Simulation summary

| Compound | Space group | Theory | Result |
|---|---|---|---|
| TaCo2Ga | P4/mmm | PBEsol | cell volume (4 atoms) 51.15 Å³; volume per atom 12.79 Å³ |
| Sr2Au3Sb3O8 | R32 | PBE | cell volume (hexagonal axes) 756.5 Å³; number of atoms in the cell 48 |
| ZnCoFe4O8 | F-43m | r²SCAN+U | cell volume (56 atoms) 604.2 Å³; volume per atom 10.79 Å³ |
| Cd3SnS4 | Cmmm | PET-OMat-S (machine-learned potential) | cell volume (Z = 2) 349.3 Å³; volume per atom 21.83 Å³ |
| ScSnTe | P4/nmm | r²SCAN-L | cell volume (6 atoms) 151.8 Å³ |
| CdHgBi2As2 | Pm | HSE06 | cell volume 164.9 Å³; number of formula units Z 1 |
| magnesium metastannate | R3c | r2SCAN | cell volume (hexagonal axes, 30 atoms) 333.6 Å³ |
| Sr3Si4P6 | P21/m | r2SCAN | cell volume (Z = 2) 588.1 Å³ |